Computed values

Task: estimate the r2SCAN meta-GGA result for L12 NbRh3.
Answer: ρ 11.54 g/cm³, atomisation energy per atom 6.26 eV per atom and electronic DOS g(E_F) 0.502 per eV per atom

Q: What does r2SCAN meta-GGA give for ThGe (space group Cmcm)?
A: The ρ is 9.27 g/cm³, the formation energy ΔE_cp relative to the most competing phases is 76 meV atom⁻¹, the atomisation energy per atom is 5.74 eV per atom and the electronic DOS g(E_F) is 0.39 per eV per atom.
Experiment gives ThGe (NaCl type, Fm-3m) a density of 9.17 g/cm³ (X-ray).